Within r2SCAN with spin–orbit coupling, holes in ordered ZnGe$_{0.5}$Si$_{0.5}$As$_{2}$ in I$\bar{4}$2m (remark: The undoped crystal's own electrons and holes change the coefficient by 10 μV/K or more up to 10¹⁹ per cm³ at 300 K, up to 10²⁰ at 600 K and up to 10²⁰ at 900 K, and the second set's often at heavier doping and lower temperature too. Those values, of which some even have their sign reversed, hang on the overlap, and on giving electrons and holes the same relaxation time. r2SCAN can close a real gap. HSE06 gives these bands a gap of 0.35 eV) is found to have a largest ratio of power factor to scattering time at room temperature of 8.3 ×10¹⁰ W/(m K² s), a largest ratio of power factor to scattering time at 600 K of 34 ×10¹⁰ W/(m K² s) and a largest ratio of power factor to scattering time at 900 K of 70 ×10¹⁰ W/(m K² s).
the palladium tin antimonide Pd$_{2}$SnSb in Pbcm was studied in r2SCAN, where its Pd 4d partial density of states at the Fermi level per eV per Pd atom equals 0.24, its Sn 5s partial density of states at the Fermi level per eV per Sn atom equals 0.078, its Sn 5p partial density of states at the Fermi level per eV per Sn atom equals 0.41, its Sb 5s partial density of states at the Fermi level per eV per Sb atom equals 0.064 and its Sb 5p partial density of states at the Fermi level per eV per Sb atom equals 0.45.
barium triselenide (BaSe$_{3}$) in Pc was studied in r2SCAN+rVV10, where its stiffness coefficient c$_{44}$ equals 12.9 GPa, its stiffness coefficient c$_{55}$ equals 4.7 GPa, its stiffness coefficient c$_{66}$ equals 6.9 GPa, its stiffness coefficient c$_{15}$ equals -3.4 GPa, its stiffness coefficient c$_{25}$ equals 2.9 GPa and its stiffness coefficient c$_{35}$ equals 1.6 GPa.
Within r2SCAN, K2Cu(SeO3)2 in C2/m is found to have a calculated bandgap energy of 1.8 eV.
Within r2SCAN, the neutral Ag$_{\mathrm{Na}}$ defect in sodium silver carbide NaAgC$_{2}$ in P4/mmm (32-atom simulation cell, with respect to the elemental phases) is found to have an E$_{form}$ of 2.4 eV.
Within r2SCAN, ordered In$_{0.5}$Ga$_{0.5}$N in P$\bar{3}$m1 is found to have an average electron effective mass of 0.11 m_e.
Within r2SCAN, the silver manganese sulfide AgMn$_{2}$S$_{4}$ in Fd$\bar{3}$m is found to have an unscreened intraband plasma energy of 2.21 eV, a first (lowest) plasmon energy of 19.38 eV, a solar absorptance at zero transmittance of 61 %, a visible light transmittance of a 10 nm film of 48 % and a mean imaginary dielectric constant ε₂ due to interband transitions at wavelengths of 800 to 2500 nm of 14.
intermetallic LaSc$_{2}$Cu$_{4}$Al in R$\bar{3}$m was studied in r2SCAN, where its CIELAB lightness L* equals 79, its CIELAB a* equals 4, its yellowness (b*) equals 17 and its metric chroma C*$_{ab}$ equals 17.